Simulation summary

Calculations on chalcopyrite InAgTe$_2$ with DFT (LDA) yield a unit cell volume of 510.1 Å³ and a number of formula units Z of 4.